{"formula": "Cr₂W₅", "sg": "C2/m, #12", "xc": "PBEsol", "cell volume V [Å³]": 203.0, "number of formula units Z": 2}